## Al1 Cs1 O4 Ti1 (space group F4̄3m)
r²SCANh results
calculated least direct gap: 5.90 eV
density: 3.29 g/cm³
energy above competing phases: 5 meV/atom

## Ni2SiS4 (space group P4/nmm)
HSE06 results
calculated least direct gap: 2.30 eV